Calculated properties

RhSbO4 (space group I4_1md) / r²SCAN+rVV10 / total spin moment: 0.00 μB/formula unit